| compound | symmetry | method | remark | result |
|---|---|---|---|---|
| Ti2Ta3V3 | Immm, #71 | DFT (r2SCAN) | - | volume of the unit cell 257.4 Å³; number of formula units Z 2 |
| Cr2Se2BrCl | P3m1, #156 | r2SCAN+rVV10 | - | volume of the unit cell 132.7 Å³; number of formula units Z 1 |
| MgYRh | Pnma, #62 | DFT-PBEsol | - | volume of the unit cell (12 atoms) 240.5 Å³ |
| Pb3SnTi2O9 | Cmmm | MACE-MPA-0 (machine-learned potential) | - | volume of the unit cell 391.2 Å³; number of atoms in the cell 30; volume per atom 13.04 Å³ |
| AgCu2Ge | Fm-3m | AM05 | - | volume of the unit cell (16 atoms) 223.3 Å³ |
| BaH2GeO4 | I-42d, #122 | MACE-MPA-0 (machine-learned potential) | - | volume of the unit cell (32 atoms) 423.4 Å³ |
| Y2CrRu2 | Immm, #71 | MACE-MPA-0 (machine-learned potential) | doubtful: it relaxed to a cell whose proportions differ from the given one's by over 8% | volume of the unit cell 201.0 Å³; number of formula units Z 2; volume per atom 20.10 Å³ |
| LaPt4Zn | F-43m, #216 | DFT (r2SCAN) | - | volume of the unit cell 441.4 Å³; number of atoms in the cell 24 |
| Zn5Te4S | Imm2, #44 | r2SCAN+rVV10 | - | volume of the unit cell 523.2 Å³; number of formula units Z 2; volume per atom 26.16 Å³ |
| CoNiHg2 | P4/mmm | DFT (r2SCAN) | not the ground state | volume of the unit cell (Z = 1) 62.20 Å³; volume per atom 15.55 Å³ |
| IrSiGe | Pmn21, #31 | PET-OMat-S (machine-learned potential) | - | volume of the unit cell (Z = 2) 99.65 Å³ |
| Ga2AlAsSb2 | Imm2, #44 | HISS | - | volume of the unit cell (Z = 2) 317.2 Å³; volume per atom 26.43 Å³ |
| SrSiN2 | I-42d, #122 | r2SCAN+rVV10 | - | volume of the unit cell (16 atoms) 208.3 Å³; volume per atom 13.02 Å³ |
| Sr2ZrS2Te2 | I4/mmm | DFT (r2SCAN) | - | volume of the unit cell (14 atoms) 419.3 Å³ |
| Cs2Mn2C12O12·2H2O | P21/c, #14 | DFT (r2SCAN) | - | volume of the unit cell 806.5 Å³; number of formula units Z 2 |
| Ga2AlB2P5 | R3m, #160 | PET-OMat-S (machine-learned potential) | - | volume of the unit cell (hexagonal axes, Z = 3) 511.1 Å³; volume per atom 17.04 Å³ |
| MgCdTe2 | Cm, #8 | DFT (r2SCAN) | - | volume of the unit cell 551.4 Å³; number of formula units Z 4; volume per atom 34.46 Å³ |
| ErFe4B | P6/mmm, #191 | DFT (r2SCAN) | - | volume of the unit cell (12 atoms) 154.3 Å³ |
| Hf2Ti2C3As | P63/mmc, #194 | DFT (r2SCAN) | - | volume of the unit cell (Z = 2) 206.6 Å³ |
| Cu2Pt(NH3)2(CN)6 | P-3m1, #164 | r2SCAN+rVV10 | - | volume of the unit cell 295.1 Å³; number of formula units Z 1; volume per atom 12.83 Å³ |
| GaAl2Sb3 | Imm2 | DFT (r2SCAN) | - | volume of the unit cell 352.0 Å³; number of formula units Z 2 |
| CaMgF4 | C2/c | MACE-MPA-0 (machine-learned potential) | - | volume of the unit cell (24 atoms) 309.8 Å³ |
| La2Pt3ZnSb4 | P-4m2, #115 | SOGGA | - | volume of the unit cell 223.2 Å³; number of formula units Z 1; volume per atom 22.32 Å³ |
| La3BiIn4O12 | Pm | DFT (r2SCAN) | - | volume of the unit cell (20 atoms) 281.0 Å³ |